Computed values

formula & symmetry & case & method & remark & result \\
\hline
Cmcm Fe3Al2Si4(010) on F-43m CdS(110) & - & - & r2SCAN+rVV10 & - & shortest distance across 2.26 Å; interface dipole -0.43 eV \\
CsB3H3 & Fm-3m & neutral Cu_i, 28-atom cell, from the pure elements & DFT (LDA) & doubtful: it includes the strain energy of another functional's geometry & formation energy 3.45 eV \\
scandium chromite(001) surface & Pnma & 10.0 Å film & r2SCAN+rVV10 & not the ground state & largest spin moment on one atom 2.512 μB \\
sinoite (disilicon dinitride oxide) & - & La_Si & DD-RSH-CAM & - & zero phonon line (electron capture at charge 0) 4.96 eV; mean phonon energy (electron capture at charge 0) 85 meV; emission width at 300 K (electron capture at charge 0) 0.89 eV \\
Hf4SnSiC2 & P-6m2 & - & DFT-r2SCAN & - & unscreened plasma energy of free electrons 4.33 eV; least unscreened plasma energy over polarisations 2.54 eV; lowest plasmon 19.20 eV; sunlight absorbed by an opaque piece 45 %; daylight through a 10 nm film 28 %; width of hyperbolic range 0.00 eV \\
YScRhCu & F-43m & - & DFT-r2SCAN & - & unscreened plasma energy of free electrons 5.51 eV; lowest plasmon 12.18 eV; plasmonic quality −ε1/ε2 at 633 nm 0.12; sunlight absorbed by an opaque piece 40 %; daylight through a 10 nm film 41 %; mean interband ε2 from 800 to 2500 nm 23 \\
In4AlSb2As3 & R3m & - & DFT-PBEsol & - & volume 29.7 Å³/atom \\
FeSeS & Pmn21 & - & r2SCAN+rVV10 & - & magnetic moment 0.00 μB/atom \\
Co2Ni4Zn & C2/m & - & DFT-r2SCAN & - & bulk modulus 201 GPa \\
C14H15FN2O2S & P-1 & - & r2SCAN+rVV10 & - & distance to the next valence band 0.06 eV \\
ScTa2Al4 & I4/mmm & - & DFT-r2SCAN & - & bulk modulus 132 GPa \\
Ta3Nb3W4Mo2 & I4/mmm & - & DFT-PBEsol & - & formation energy -0.11 eV/atom \\